First-principles data

TiNbTaC3 (space group Imm2) | GGA-PBEsol | unit-cell volume (12 atoms): 127.7 Å³